Computed values

LaBi2Cu2O4S2 (I4/mmm, no. 139)
functional: r2SCAN+rVV10
ΔE_hull: 20 meV atom⁻¹
cohesive energy per atom: 4.74 eV/atom
electronic DOS g(E_F): 0.37 per eV per atom
bare Sommerfeld coefficient: 9.7 mJ/(mol K²)
calculated density: 7.41 g/cm³
formation energy with SOC: -1.470 eV/atom

LaCeTh2N4 (P2/m, no. 10)
functional: r2SCAN
ΔE_hull: 6 meV atom⁻¹
cohesive energy per atom: 6.58 eV/atom
electronic DOS g(E_F): 0.41 per eV per atom
bare Sommerfeld coefficient: 7.68 mJ/(mol K²)
calculated density: 9.45 g/cm³
formation energy with SOC: -1.710 eV/atom

YbUTe4 (Imm2, no. 44)
functional: r2SCAN+rVV10
ΔE_hull: 28 meV atom⁻¹
cohesive energy per atom: 4.20 eV/atom
electronic DOS g(E_F): 0.88 per eV per atom
bare Sommerfeld coefficient: 12.48 mJ/(mol K²)
calculated density: 8.39 g/cm³
formation energy with SOC: -1.159 eV/atom

BaPdInSn (R3m)
functional: r2SCAN
ΔE_hull: 66 meV atom⁻¹
cohesive energy per atom: 3.61 eV/atom
electronic DOS g(E_F): 0.50 per eV per atom
bare Sommerfeld coefficient: 4.72 mJ/(mol K²)
calculated density: 6.71 g/cm³
formation energy with SOC: -0.664 eV/atom

Y2NiIr4P3 (P-4m2, no. 115)
functional: r2SCAN
ΔE_hull: 39 meV atom⁻¹
cohesive energy per atom: 6.16 eV/atom
electronic DOS g(E_F): 0.29 per eV per atom
bare Sommerfeld coefficient: 6.9 mJ/(mol K²)
calculated density: 11.48 g/cm³
formation energy with SOC: -0.995 eV/atom

Ag12Zn3Ga (P4/mmm)
functional: r2SCAN
ΔE_hull: 24 meV atom⁻¹
cohesive energy per atom: 2.61 eV/atom
electronic DOS g(E_F): 0.27 per eV per atom
bare Sommerfeld coefficient: 10.2 mJ/(mol K²)
calculated density: 9.76 g/cm³

Ba2Ir3Sn5 (Ibam, no. 72)
functional: r2SCAN
ΔE_hull: 45 meV atom⁻¹
cohesive energy per atom: 4.68 eV/atom
electronic DOS g(E_F): 0.46 per eV per atom
bare Sommerfeld coefficient: 10.9 mJ/(mol K²)
calculated density: 9.85 g/cm³
formation energy with SOC: -0.494 eV/atom

La6RuIrAu2 (P21/c)
functional: r2SCAN
ΔE_hull: 29 meV atom⁻¹
cohesive energy per atom: 5.03 eV/atom
electronic DOS g(E_F): 0.80 per eV per atom
bare Sommerfeld coefficient: 18.9 mJ/(mol K²)
calculated density: 8.26 g/cm³
formation energy with SOC: -0.643 eV/atom

Ir8Zn (I4/mmm)
functional: r2SCAN
ΔE_hull: 80 meV atom⁻¹
cohesive energy per atom: 6.47 eV/atom
electronic DOS g(E_F): 0.88 per eV per atom
bare Sommerfeld coefficient: 18.81 mJ/(mol K²)
calculated density: 20.83 g/cm³
formation energy with SOC: 0.013 eV/atom

CaNbGe3 (P6_3/mmc, no. 194)
functional: r2SCAN
ΔE_hull: 80 meV atom⁻¹
cohesive energy per atom: 4.47 eV/atom
electronic DOS g(E_F): 0.25 per eV per atom
bare Sommerfeld coefficient: 3.00 mJ/(mol K²)
calculated density: 5.71 g/cm³

ordered PdSn0.5Ge0.5 (Pmn2_1, no. 31)
functional: r2SCAN
ΔE_hull: 8 meV atom⁻¹
cohesive energy per atom: 4.29 eV/atom
electronic DOS g(E_F): 0.25 per eV per atom
bare Sommerfeld coefficient: 1.20 mJ/(mol K²)
calculated density: 9.45 g/cm³
formation energy with SOC: -0.448 eV/atom

Y3Au4Ga2 (C2/m, no. 12)
functional: r2SCAN
ΔE_hull: 30 meV atom⁻¹
cohesive energy per atom: 4.42 eV/atom
electronic DOS g(E_F): 0.46 per eV per atom
bare Sommerfeld coefficient: 9.81 mJ/(mol K²)
calculated density: 10.51 g/cm³
formation energy with SOC: -0.921 eV/atom

ScCo6Ga6 (Immm, no. 71)
functional: r2SCAN
ΔE_hull: 0.0 meV atom⁻¹
cohesive energy per atom: 4.10 eV/atom
electronic DOS g(E_F): 0.50 per eV per atom
bare Sommerfeld coefficient: 15.2 mJ/(mol K²)
calculated density: 7.81 g/cm³

Sr2MnSbSe5 (Cmc2_1, no. 36)
functional: r2SCAN+rVV10
ΔE_hull: 59 meV atom⁻¹
cohesive energy per atom: 3.93 eV/atom
electronic DOS g(E_F): 0.36 per eV per atom
bare Sommerfeld coefficient: 7.65 mJ/(mol K²)
calculated density: 5.18 g/cm³
formation energy with SOC: -1.302 eV/atom

Ag6PuF12 (R-3, no. 148)
functional: r2SCAN
ΔE_hull: 56 meV atom⁻¹
cohesive energy per atom: 3.53 eV/atom
electronic DOS g(E_F): 0.48 per eV per atom
bare Sommerfeld coefficient: 21.7 mJ/(mol K²)
calculated density: 6.18 g/cm³
formation energy with SOC: -1.905 eV/atom

K4Ce3ZrS8 (R-3m, no. 166)
functional: r2SCAN+rVV10
ΔE_hull: 37 meV atom⁻¹
cohesive energy per atom: 4.97 eV/atom
electronic DOS g(E_F): 0.20 per eV per atom
bare Sommerfeld coefficient: 7.5 mJ/(mol K²)
calculated density: 3.61 g/cm³

Sr2Cu2Ga (Immm)
functional: r2SCAN
ΔE_hull: 45 meV atom⁻¹
cohesive energy per atom: 3.04 eV/atom
electronic DOS g(E_F): 0.59 per eV per atom
bare Sommerfeld coefficient: 6.90 mJ/(mol K²)
calculated density: 5.11 g/cm³

TiNbAl2 (I-4m2, no. 119)
functional: r2SCAN
ΔE_hull: 54 meV atom⁻¹
cohesive energy per atom: 4.95 eV/atom
electronic DOS g(E_F): 0.66 per eV per atom
bare Sommerfeld coefficient: 6.24 mJ/(mol K²)
calculated density: 4.91 g/cm³

LaY2As2 (P4/mbm)
functional: r2SCAN+rVV10
ΔE_hull: 120 meV atom⁻¹
cohesive energy per atom: 5.15 eV/atom
electronic DOS g(E_F): 0.35 per eV per atom
bare Sommerfeld coefficient: 4.10 mJ/(mol K²)
calculated density: 6.18 g/cm³

YMgPd4Zn2 (R-3m, no. 166)
functional: r2SCAN
ΔE_hull: 63 meV atom⁻¹
cohesive energy per atom: 3.83 eV/atom
electronic DOS g(E_F): 0.42 per eV per atom
bare Sommerfeld coefficient: 7.92 mJ/(mol K²)
calculated density: 8.49 g/cm³

CsBa(CO3)2 (C2/c, no. 15)
functional: r2SCAN
ΔE_hull: 68 meV atom⁻¹
cohesive energy per atom: 5.45 eV/atom
electronic DOS g(E_F): 0.54 per eV per atom
bare Sommerfeld coefficient: 12.6 mJ/(mol K²)
calculated density: 3.51 g/cm³

Ac4Cu3GaO12 (Im-3m, no. 229)
functional: r2SCAN
ΔE_hull: 20 meV atom⁻¹
cohesive energy per atom: 5.56 eV/atom
electronic DOS g(E_F): 0.09 per eV per atom
bare Sommerfeld coefficient: 4.2 mJ/(mol K²)
calculated density: 9.34 g/cm³
formation energy with SOC: -2.423 eV/atom

Hf2AuB2 (Cmmm, no. 65)
functional: r2SCAN
ΔE_hull: 79 meV atom⁻¹
cohesive energy per atom: 6.50 eV/atom
electronic DOS g(E_F): 0.37 per eV per atom
bare Sommerfeld coefficient: 4.35 mJ/(mol K²)
calculated density: 13.92 g/cm³
formation energy with SOC: -0.807 eV/atom

La4CoNi2 (C2/m, no. 12)
functional: r2SCAN
ΔE_hull: 83 meV atom⁻¹
cohesive energy per atom: 4.35 eV/atom
electronic DOS g(E_F): 0.68 per eV per atom
bare Sommerfeld coefficient: 11.13 mJ/(mol K²)
calculated density: 6.68 g/cm³